Computed values

formula; space group; system; method; remark; surface energy [J/m^2]
TaCuSi(110) surface; I4/mmm; -; DFT-r2SCAN; -; 1.9
SrMg2Au(130) surface; Cmcm; -; DFT-r2SCAN; -; 0.7
GdAg11AlAs3Se16(100) surface; Pm; -; r²SCAN+rVV10; perhaps lowered by a distortion; 0.4
Rb2K2CdP2; R-3m; (11-20) surface, 8.7 Å film; DFT-PBEsol; -; 0.3
GaAlF6(10-10) surface; R-3; -; DFT-r2SCAN; -; 1.0
AcRhSi3(100) surface; I4mm; -; DFT-r2SCAN; -; 1.1
DyPd2Si2(101) surface; I4/mmm; half a layer of Dy termination above Pd; DFT-r2SCAN; -; 1.7
Hf9Pd4Au(110) surface; P4/mmm; -; DFT-r2SCAN; -; 1.9
ScIr2Ga4(0001) surface; R-3m; d_slab = 6.9 Å; DFT (LDA); doubtful: it includes the strain energy of another functional's geometry; 1.6
RhNi4(110) surface; I4/m; d_slab = 11.9 Å; DFT-HSE06; doubtful: it includes the strain energy of another functional's geometry; 1.6
Li10Lu10O19; P21/m; (100) surface; DFT-r2SCAN; -; 1.3
BeZnTe2(010) surface; Cm; d_slab = 10.3 Å; DFT-PBEsol; -; 0.4